DFT results

Gd2Fe17C3 (R-3m) by r²SCAN => g(EF) 0.50 per eV per atom
CeTiAsO2 (Cmcm) by r²SCAN => g(EF) 0.67 per eV per atom
Ru2ZrIn (P4/mmm) by r²SCAN => g(EF) 0.55 per eV per atom
CaPd2F11 (I4/mcm) by r²SCAN => g(EF) 0.68 per eV per atom
Ti8Ta2Nb (C2/m) by r²SCAN => g(EF) 1.25 per eV per atom
Mg5Pt (Cmcm) by r²SCAN => g(EF) 0.38 per eV per atom
Ca6InO8 (Fm-3m) by r²SCAN => g(EF) 0.31 per eV per atom
Ti9In2Ga (P4/mmm) by r²SCAN => g(EF) 0.62 per eV per atom
Ba3Rh3Sn (Cmcm) by r²SCAN => g(EF) 0.60 per eV per atom
Sc2Ni4Zn3 (Cmce) by r²SCAN => g(EF) 0.52 per eV per atom
BaZnGa (Cmce) by r²SCAN => g(EF) 0.74 per eV per atom
PtTe2Br (C2/m) by r²SCAN+rVV10 => g(EF) 0.40 per eV per atom